Simulation summary

Q: What does r2SCAN shifted to the HSE06 gap give for Nd6PuO12 [R-3] (remark: 4f levels left out)?
A: The theoretical absorption onset energy minus bandgap is 0.63 eV, the direct absorption onset at α = 10 μm⁻¹ is 4.25 eV, the α_dir(589 nm) is 0.00 per μm and the photovoltaic efficiency limit of a 0.5 μm film from direct optical transitions is 2.5 %.

Q: What does r2SCAN shifted to the HSE06 gap give for FeTeS [Pmn21]?
A: The theoretical absorption onset energy minus bandgap is 1.00 eV, the direct absorption onset at α = 10 μm⁻¹ is 2.19 eV, the α_dir(589 nm) is 0.36 per μm and the photovoltaic efficiency limit of a 0.5 μm film from direct optical transitions is 9.2 %.

Q: What does r2SCAN+rVV10 shifted to the HSE06 gap give for Cs5LiAs2 [P63/mmc]?
A: The theoretical absorption onset energy minus bandgap is 0.68 eV, the direct absorption onset at α = 10 μm⁻¹ is 1.70 eV, the α_dir(589 nm) is 15 per μm and the photovoltaic efficiency limit of a 0.5 μm film from direct optical transitions is 13.0 %.

Q: What does r2SCAN shifted to the HSE06 gap give for CsPtAtO6 [P312]?
A: The theoretical absorption onset energy minus bandgap is 0.17 eV, the direct absorption onset at α = 10 μm⁻¹ is 2.29 eV, the α_dir(589 nm) is 0.00 per μm and the photovoltaic efficiency limit of a 0.5 μm film from direct optical transitions is 14.9 %.

Q: What does r2SCAN shifted to the HSE06 gap give for Ac4TiO4Se4 [C2/m]?
A: The theoretical absorption onset energy minus bandgap is 0.05 eV, the direct absorption onset at α = 10 μm⁻¹ is 2.25 eV, the α_dir(589 nm) is 2.1 per μm and the photovoltaic efficiency limit of a 0.5 μm film from direct optical transitions is 27.7 %.

Q: What does r2SCAN+U+rVV10 shifted to the HSE06 gap give for Ti3SeBr4Cl3 [P3]?
A: The theoretical absorption onset energy minus bandgap is 0.14 eV, the direct absorption onset at α = 10 μm⁻¹ is 2.53 eV, the α_dir(589 nm) is 0.00 per μm and the photovoltaic efficiency limit of a 0.5 μm film from direct optical transitions is 13.1 %.

Task: estimate the r2SCAN shifted to the HSE06 gap result for LiAc4AgO8 [Cmmm].
Answer: theoretical absorption onset energy minus bandgap 0.41 eV, direct absorption onset at α = 10 μm⁻¹ 3.42 eV, α_dir(589 nm) 0.22 per μm and photovoltaic efficiency limit of a 0.5 μm film from direct optical transitions 14.2 %

Q: What does r2SCAN+rVV10 shifted to the HSE06 gap give for LiIn4Cl5 [I4/m]?
A: The theoretical absorption onset energy minus bandgap is 0.07 eV, the direct absorption onset at α = 10 μm⁻¹ is 3.14 eV, the α_dir(589 nm) is 0.00 per μm and the photovoltaic efficiency limit of a 0.5 μm film from direct optical transitions is 12.5 %.

Q: What does r2SCAN shifted to the HSE06 gap give for AgHg2PO4 [Pbam]?
A: The theoretical absorption onset energy minus bandgap is 0.83 eV, the direct absorption onset at α = 10 μm⁻¹ is 3.85 eV, the α_dir(589 nm) is 0.00 per μm and the photovoltaic efficiency limit of a 0.5 μm film from direct optical transitions is 3.4 %.

Task: estimate the r2SCAN shifted to the HSE06 gap result for LiBaScS3 [Cmcm].
Answer: theoretical absorption onset energy minus bandgap 0.58 eV, direct absorption onset at α = 10 μm⁻¹ 3.62 eV, α_dir(589 nm) 0.00 per μm and photovoltaic efficiency limit of a 0.5 μm film from direct optical transitions 4.4 %

Q: What does r2SCAN shifted to the HSE06 gap give for Ca4ReN5 [I4]?
A: The theoretical absorption onset energy minus bandgap is 0.09 eV, the direct absorption onset at α = 10 μm⁻¹ is 2.71 eV, the α_dir(589 nm) is 0.00 per μm and the photovoltaic efficiency limit of a 0.5 μm film from direct optical transitions is 10.6 %.

Task: estimate the r2SCAN shifted to the HSE06 gap result for NaLi2RuH5 [Immm].
Answer: theoretical absorption onset energy minus bandgap 0.68 eV, direct absorption onset at α = 10 μm⁻¹ 5.96 eV, α_dir(589 nm) 0.00 per μm and photovoltaic efficiency limit of a 0.5 μm film from direct optical transitions 2.3 %

Q: What does r2SCAN shifted to the HSE06 gap give for Tl2CrNpO8 [Cmmm]?
A: The theoretical absorption onset energy minus bandgap is 0.56 eV, the direct absorption onset at α = 10 μm⁻¹ is 3.52 eV, the α_dir(589 nm) is 0.00 per μm and the photovoltaic efficiency limit of a 0.5 μm film from direct optical transitions is 5.5 %.

Q: What does r2SCAN shifted to the HSE06 gap give for TbPS [Pnma] (remark: 4f levels left out)?
A: The theoretical absorption onset energy minus bandgap is 0.56 eV, the direct absorption onset at α = 10 μm⁻¹ is 2.65 eV, the α_dir(589 nm) is 6.2 per μm and the photovoltaic efficiency limit of a 0.5 μm film from direct optical transitions is 23.3 %.

Task: estimate the r2SCAN+U shifted to the HSE06 gap result for CaCoRuO6 [P312].
Answer: theoretical absorption onset energy minus bandgap 0.17 eV, direct absorption onset at α = 10 μm⁻¹ 1.76 eV, α_dir(589 nm) 63 per μm and photovoltaic efficiency limit of a 0.5 μm film from direct optical transitions 27.6 %

Q: What does r2SCAN+rVV10 shifted to the HSE06 gap give for CaMgTe2 [R-3m]?
A: The theoretical absorption onset energy minus bandgap is 0.92 eV, the direct absorption onset at α = 10 μm⁻¹ is 3.57 eV, the α_dir(589 nm) is 0.00 per μm and the photovoltaic efficiency limit of a 0.5 μm film from direct optical transitions is 1.6 %.